| crystal | symmetry | case | method | maximum phonon energy [meV] |
|---|---|---|---|---|
| NiAs-type ScTe | - | - | r²SCAN | 26 |
| MgZrNi4 | F-43m | - | r²SCAN | 44 |
| Pd2Zn | Pnma | - | r²SCAN | 29 |
| AlB2 | P6/mmm | - | r²SCAN | 130 |
| Y4PdAl | F-43m | - | r²SCAN | 27 |
| SmZn2 | Imma | - | r²SCAN | 24 |
| hexagonal GaTe | P63/mmc | holes | PBEsol on HSE06 bands+SOC | 35 |
| SrNi2P2 | I4/mmm | - | r²SCAN | 43 |
| ordered InAs0.25P0.75 | P-43m | negative charge carriers (e⁻) | PBEsol on HSE06 bands | 41 |
| LiGa | Fd-3m | - | r²SCAN | 51 |
| DyRhIn5 | P4/mmm | - | r²SCAN | 24 |
| SrPdGe3 | I4mm | - | r²SCAN | 28 |
| WCoP2 | P6_3/mmc | - | PBEsol+SOC | 55 |
| ordered Mg0.125Cd0.875Te | F-43m | positive charge carriers (holes) | PBEsol on HSE06 bands+SOC | 31 |
| Ca2NiPt2 | Immm | - | PBEsol+SOC | 34 |
| ordered In0.125Al0.875N | Cm | negative charge carriers (e⁻) | PBEsol on HSE06 bands | 110 |